DFT results

When elpasolite Rb2NaCrF6 is calculated with G0W0@HSE06, the smallest direct QP gap between same-spin bands from one-shot GW on HSE06 is 8.58 eV, the exchange splitting of the conduction band minimum from G0W0 on top of HSE06 is 0.73 eV, the QP energy gap Eg from HSE06-based G0W0 is 8.57 eV and the exchange splitting of the valence band maximum from G0W0 on top of HSE06 is 2.77 eV.